r2SCAN meta-GGA predicts that AuGe6Tb2 [Cm] has a mean atomic volume of 20.7 Å3/atom.